According to phonons alone in PBEsol, with the spins held in order, at 300 K, MnFe$_2$Co$_4$Ge (space group I4/mmm) has a phonon-limited resistivity at 300 K of 9.41 μΩ cm and a phonon-limited mean free path of electrons at 300 K of 22.5 nm.